Calculated properties

formula  symmetry  case  method  remark  result
Li(NH₃)B₃H₈  Cc, monoclinic  hole-type charge carriers  HSE06+SOC  The holes are so heavy that they may hop rather than move in bands, which the calculation assumes  maximum power factor divided by relaxation time at room temperature 9.2 ×10¹⁰ W/(m K² s); maximum power factor divided by relaxation time at 600 K 8.9 ×10¹⁰ W/(m K² s); maximum power factor divided by relaxation time at 900 K 9.6 ×10¹⁰ W/(m K² s)
SrCaMgP₂  Cmc2₁, orthorhombic  negative charge carriers (e⁻)  HSE06+SOC  -  maximum PF/τ at 600 K with a Seebeck coefficient of at least 100 μV/K in magnitude 10 ×10¹⁰ W/(m K² s); maximum PF/τ at 900 K with a Seebeck coefficient of at least 100 μV/K in magnitude 22 ×10¹⁰ W/(m K² s)
MgBeSe₂  I4̄2d, tetragonal  hole-type charge carriers  r²SCAN+SOC  -  maximum power factor divided by relaxation time at room temperature 9.2 ×10¹⁰ W/(m K² s); maximum power factor divided by relaxation time at 600 K 28 ×10¹⁰ W/(m K² s); maximum power factor divided by relaxation time at 900 K 47 ×10¹⁰ W/(m K² s)
BaCaAg2P2  P-3m1  electrons  HSE06+SOC  -  maximum power factor divided by relaxation time at room temperature 14 ×10¹⁰ W/(m K² s); maximum power factor divided by relaxation time at 600 K 39 ×10¹⁰ W/(m K² s); maximum power factor divided by relaxation time at 900 K 63 ×10¹⁰ W/(m K² s)
Ba₂ZnGe₂O₇  P4̄2₁m, tetragonal  hole-type charge carriers  r²SCAN+SOC  -  maximum power factor divided by relaxation time at 900 K 11 ×10¹⁰ W/(m K² s)
β-HfB₂O₅  -  negative charge carriers (e⁻)  r²SCAN+SOC  -  maximum power factor divided by relaxation time at room temperature 7.7 ×10¹⁰ W/(m K² s); maximum power factor divided by relaxation time at 600 K 17 ×10¹⁰ W/(m K² s); maximum power factor divided by relaxation time at 900 K 22 ×10¹⁰ W/(m K² s)
Rb2Pb(SeO4)2  R-3m  holes  r²SCAN+SOC  -  maximum power factor divided by relaxation time at room temperature 16 ×10¹⁰ W/(m K² s); maximum power factor divided by relaxation time at 600 K 23 ×10¹⁰ W/(m K² s); maximum power factor divided by relaxation time at 900 K 25 ×10¹⁰ W/(m K² s)
La2YInO6  P21/c  electrons  HSE06+SOC  -  maximum power factor divided by relaxation time at 600 K 7.8 ×10¹⁰ W/(m K² s); maximum power factor divided by relaxation time at 900 K 14 ×10¹⁰ W/(m K² s)
TiNbSbO₆  P1̄, triclinic  negative charge carriers (e⁻)  r²SCAN+SOC  -  maximum power factor divided by relaxation time at room temperature 23 ×10¹⁰ W/(m K² s); maximum power factor divided by relaxation time at 600 K 28 ×10¹⁰ W/(m K² s); maximum power factor divided by relaxation time at 900 K 29 ×10¹⁰ W/(m K² s)
BaCaAl₄O₈  P3̄1m, trigonal  negative charge carriers (e⁻)  r²SCAN+SOC  -  maximum power factor divided by relaxation time at room temperature 2.7 ×10¹⁰ W/(m K² s); maximum power factor divided by relaxation time at 600 K 7.2 ×10¹⁰ W/(m K² s); maximum power factor divided by relaxation time at 900 K 13 ×10¹⁰ W/(m K² s)
HfNb₃O₆  R3̄, rhombohedral  hole-type charge carriers  r²SCAN+SOC  The undoped crystal's own electrons and holes change the coefficient by 10 μV/K or more up to 10¹⁸ per cm³ at 900 K, and the second set's often at heavier doping and lower temperature too. Those values hang on the gap, and on giving electrons and holes the same relaxation time. r2SCAN usually makes a gap too narrow. HSE06 gives these bands a gap of 2.00 eV  maximum power factor divided by relaxation time at room temperature 6.9 ×10¹⁰ W/(m K² s); maximum power factor divided by relaxation time at 600 K 12 ×10¹⁰ W/(m K² s); maximum power factor divided by relaxation time at 900 K 13 ×10¹⁰ W/(m K² s)
Ruddlesden–Popper La₂Ag₂Ti₃O₁₀  -  negative charge carriers (e⁻)  HSE06+SOC  -  maximum power factor divided by relaxation time at room temperature 4.1 ×10¹⁰ W/(m K² s); maximum power factor divided by relaxation time at 600 K 12 ×10¹⁰ W/(m K² s); maximum power factor divided by relaxation time at 900 K 22 ×10¹⁰ W/(m K² s)
Ca₄Sb₂Te  I4̄2d, tetragonal  hole-type charge carriers  r²SCAN+SOC  -  maximum PF/τ at room temperature with a Seebeck coefficient of at least 100 μV/K in magnitude 3.5 ×10¹⁰ W/(m K² s)
CaSnS₂  P2₁/m, monoclinic  hole-type charge carriers  HSE06+SOC  -  maximum PF/τ at room temperature with a Seebeck coefficient of at least 100 μV/K in magnitude 4.8 ×10¹⁰ W/(m K² s); maximum PF/τ at 600 K with a Seebeck coefficient of at least 100 μV/K in magnitude 9.1 ×10¹⁰ W/(m K² s); maximum PF/τ at 900 K with a Seebeck coefficient of at least 100 μV/K in magnitude 14 ×10¹⁰ W/(m K² s)
CsBF₄  Pnma, orthorhombic  negative charge carriers (e⁻)  HSE06+SOC  -  maximum power factor divided by relaxation time at room temperature 3.1 ×10¹⁰ W/(m K² s); maximum power factor divided by relaxation time at 600 K 8.6 ×10¹⁰ W/(m K² s); maximum power factor divided by relaxation time at 900 K 16 ×10¹⁰ W/(m K² s)
IrAsSe  Pca2₁, orthorhombic  negative charge carriers (e⁻)  HSE06+SOC  -  maximum power factor divided by relaxation time at room temperature 5.7 ×10¹⁰ W/(m K² s); maximum power factor divided by relaxation time at 600 K 20 ×10¹⁰ W/(m K² s); maximum power factor divided by relaxation time at 900 K 39 ×10¹⁰ W/(m K² s)